Calculated properties

| compound | theory | interfacial energy [J/m^2] |
|---|---|---|
| AlGaSb2(110) contacted by V3Rh | r2SCAN | 0.51 |
| c-BN(001) contacted by Nb4N5 | r2SCAN | 3.33 |
| Si(110) contacted by TaIr3 | r2SCAN | 0.07 |
| SnP3 on GaN(0001) | r2SCAN | 1.08 |
| 3C-SiC(100) contacted by TiGe2 | r2SCAN | 2.29 |
| AlP(001) contacted by MgIr2 | r2SCAN | 0.67 |
| Ge(100) contacted by PdGe | r2SCAN | 0.93 |
| HfNi2Si2 on 3C-SiC(110) | r2SCAN | 2.60 |
| Si(110) contacted by C49-TiSi2 | r2SCAN | 1.40 |
| ZrGe on 4H-SiC(000-1) | r2SCAN | 1.97 |
| HfNi2Ga on α-Ga2O3(0001) | r2SCAN | -1.09 |
| AlGaAs2(001) contacted by HfOs | r2SCAN | 1.06 |
| Ni3Sb on Si(001) | r2SCAN | -0.60 |
| InAs(110) contacted by NiAs | r2SCAN | 0.802 |
| GaAs(100) contacted by Re | r2SCAN | 1.68 |
| ZnO(0001) contacted by NbAl3 | r2SCAN | -2.74 |